{"formula": "Zn2TiPbO6", "sg": "R3", "xc": "HSE06", "calculated band gap [eV]": 3.40}
{"formula": "ordered Ag3In0.5Al0.5(11-20) surface", "sg": "No. 148", "case": "thickness t = 7.6 Å", "xc": "LDA", "workfunction [eV]": 4.67}
{"formula": "Cu3Ga", "sg": "P63/mmc", "xc": "r2SCAN", "bulk modulus [GPa]": 150}
{"formula": "Cd2UO5", "sg": "C2/c", "xc": "r²SCAN shifted to the HSE06 gap", "static refractive index n(0)": 2.03, "clamped-ion dielectric permittivity ε(∞)": 4.13, "RI at 589 nm": 2.08, "birefringence in the long-wavelength limit": 0.126, "birefringence at a wavelength of 589 nm": 0.132, "Abbe's number": 28}